Within hybrid DFT (HSE06), the H$_\text{i}$-V$_\text{Te}$ complex in ZnTe (remark: the host may rearrange around v_Te–H_i(-1); v_Te–H_i can rearrange into a lower defect; shallow levels aren't counted) is found to have a lowest stable charge of -1 e.

The V$_\text{Si}$-P$_\text{Si}$ complex in zircon-type HfSiO$_{4}$ was studied in hybrid DFT (HSE06) (remark: P_Si–v_Si(-5) has rearranged away from the named sites; P_Si–v_Si(-5) may not be converged; P_Si–v_Si can rearrange into a lower defect; shallow levels aren't counted), where its lowest stable charge equals -5 e.